Simulation summary

Compound; Symmetry; Method; Mean atoms-in-molecules (AIM) basin volume for Mn [Å3]; Mean atoms-in-molecules (AIM) basin volume for Fe [Å3]
Fe₅Mn₃; #65; r2SCAN meta-GGA; 12.1; 12.5